At the r2SCAN level, a BCoNSc(100) slab (No. 129) (t_film = 4.9 Å) shows a vacuum work function of 4.06 eV. At the r2SCAN level, a CdRh4Te2Zn(001) slab (No. 139) shows a vacuum work function of 4.32 eV. At the r2SCAN level, an Al8DyFe4(110) slab (No. 139) (2 Al termination above 2 Al and 2 Fe) shows a vacuum work function of 4.05 eV. According to r2SCAN, an Al3Pd2Y(11-20) slab (No. 191) has a vacuum work function of 4.22 eV. According to r2SCAN, the (111) surface of CaPd4Ag (F-43m) (ending in half a plane of Ag over Pd) has a vacuum work function of 3.87 eV. According to r2SCAN, an ε-Fe2N-type CW2(0001) slab (3 W termination above 2 C) has a vacuum work function of 4.99 eV. In the lab, CW2 (phase not stated) shows a work function of 4.58 eV (thermionic emission). According to SOGGA, the (110) surface of HfRhCuZn (F-43m) (10.9 Å film) has a vacuum work function of 4.23 eV. At the r2SCAN level, the (100) surface of Y3HfRh4 (P4/mmm) (ending in half a plane of Rh over Y3Hf) shows a vacuum work function of 3.74 eV. According to PBEsol, a Co3Si(010) slab (No. 63) (t_film = 11.0 Å) has a vacuum work function of 4.91 eV. At the r2SCAN+rVV10 level, a Te6Y5(0001) slab (No. 166) shows a vacuum work function of 4.87 eV. According to r2SCAN, a FeSb2(010) slab (No. 58) has a vacuum work function of 4.57 eV. According to PBEsol, a GeHfNb(001) slab (No. 139) has a vacuum work function of 3.34 eV. According to PBEsol, an ordered MoSi1.5Ge0.5(010) slab (No. 38) (t_film = 9.1 Å) has a vacuum work function of 4.29 eV. At the BLYP level, an Al3CoNi3(110) slab (No. 44) (t_film = 10.5 Å) shows a vacuum work function of 4.00 eV. At the r2SCAN level, a CrB-type NiZr(010) slab (Zr termination above Ni) shows a vacuum work function of 3.64 eV. According to r2SCAN, a Si7Zr10(0001) slab (No. 162) (Zr3Si3 termination above Zr2Si) has a vacuum work function of 3.74 eV.